Calculated properties

| compound | space group | case | functional | share of the heat-carrying phonons' scattering that is by four-phonon collisions at 300 K by the Boltzmann equation in r2SCAN [%] | free path beyond which half of the heat is carried at 300 K by the Boltzmann equation in r2SCAN [nm] |
|---|---|---|---|---|---|
| BeCu2GeTe4 | No. 121 | temperature: 300 | DFT-r2SCAN | 13.6 | 200.6 |
| Cr2SiO5 | I41/amd | temperature: 300 | DFT-r2SCAN | 6.2 | 71.6 |